First-principles data

Q: What does r²SCAN+rVV10 shifted to the HSE06 gap give for UCl3·6H2O [P2/c]?
A: The refractive index at 589 nm (along c) is 1.62, the refractive index at 589 nm (perpendicular to the bc plane) is 1.65 and the refractive index at 589 nm (along b) is 1.65.

Task: estimate the r²SCAN shifted to the HSE06 gap result for Rb3Ca(PO4)2 [C2/m, #12].
Answer: refractive index at 589 nm (at 47° from c) 1.01, refractive index at 589 nm (along b) 1.60 and refractive index at 589 nm (at 42° from a) 1.68

Task: estimate the r²SCAN shifted to the HSE06 gap result for GdMoO5 [P2_1/c, #14].
Answer: refractive index at 589 nm (at 16° from a) 2.03, refractive index at 589 nm (along b) 2.05 and refractive index at 589 nm (at 42° from c) 2.06

Task: estimate the r²SCAN shifted to the HSE06 gap result for RbNaPtH6 [P312, #149].
Answer: refractive index at 589 nm (across c) 1.75 and refractive index at 589 nm (along c) 1.76